Simulation summary

r²SCAN+U+rVV10 predicts that CuSb$_2$Xe$_2$F$_{16}$ in P2$_1$/c has a theoretical energy band gap of 2.62 eV.
MS-PBEl gives Pd4InGaAl4 in C2/m a theoretical energy band gap of 0.00 eV.
HSE predicts that triclinic RhTiF6 (rhodium titanium fluoride) in P-1 has a theoretical energy band gap of 2.58 eV.
HSE gives a random alloy of GaSe0.896S0.104 in P63/mmc a theoretical energy band gap of 1.96 eV.
In the lab, Ge0.5Si0.5 (alloy, amorphous) shows an optical gap of 1.43 eV (film, hydrogenated a-Si,Ge:H, about 50 at.% Ge, magnetron sputtered, Tauc plot). r²SCAN predicts that ordered Ge$_{0.5}$Si$_{0.5}$ in P$\bar{3}$m1 has a theoretical energy band gap of 0.43 eV.
HSE predicts that monoclinic Hg2RuF6 (mercury ruthenium fluoride) in C2/m has a theoretical energy band gap of 0.00 eV.
In the lab, unstrained HfSe2 (CdI2 type, P-3m1) shows a band gap of 1.13 eV (indirect, optical absorption). M08-SO gives 1T-HfSe2 in P-3m1 (-0.75% biaxial strain in the (0001) plane) a theoretical energy band gap of 3.25 eV.
HSE predicts that TiTaO$_3$N in P2$_1$/c has a theoretical energy band gap of 3.26 eV.
HSE predicts that a random substitutional alloy of GdTi$_x$Al$_{1-x}$O$_3$ (x = 0.5) in Pnma has a theoretical energy band gap of 2.25 eV.
WC gives Na$_2$LiSb in P6$_3$/mmc a theoretical energy band gap of 0.71 eV.
BEEF-vdW gives ordered Zr$_{0.5}$Ti$_{0.5}$Zn$_2$ in F$\bar{4}$3m a theoretical energy band gap of 0.00 eV.
HSE gives CaY$_2$Se$_4$ in Cmcm a theoretical energy band gap of 1.72 eV.